Calculated properties

At the r²SCAN with HSE06 band edges level, a bismuth vacancy in Ag₂BiSbSe₄ (Imma) shows a transition level ε(0/-1) measured from the VBM of 0.00 eV, a transition level ε(0/-1) measured down from the CBM of 0.66 eV, a transition level ε(-1/-2) measured from the VBM of 0.00 eV, a transition level ε(-1/-2) measured down from the CBM of 0.66 eV, a transition level ε(-2/-3) measured from the VBM of 0.01 eV and a transition level ε(-2/-3) measured down from the CBM of 0.65 eV.

According to DFT-r2SCAN, Ni₁₂PtGe₃ (nickel platinum germanide) (P4/mmm) has an enthalpy of formation of -0.17 eV atom⁻¹.

According to DFT-r2SCAN, intermetallic YTiIr₂Al (I4̄m2) has a plasma energy of 3.63 eV, an rms band velocity at the Fermi level of 3.53 ×10⁵ m/s, an interconnect figure of merit ρλ of 14.3 ×10⁻¹⁶ Ω m², an ωp,min of 3.29 eV, a largest principal plasma frequency of 3.79 eV and an electrical resistivity times electron mean free path (ρ·λ) for transport along the best axis of 12.7 ×10⁻¹⁶ Ω m².

At the DFT-HSE06 level, a silver-on-indium antisite defect in ordered AgIn₀.₅Ga₀.₅O₂ (P3̄m1) shows a transition level ε(+1/0) measured from the VBM of 0.09 eV, a transition level ε(+1/0) measured down from the CBM of 1.66 eV, a transition level ε(0/-1) measured from the VBM of 1.22 eV and a transition level ε(0/-1) measured down from the CBM of 0.53 eV.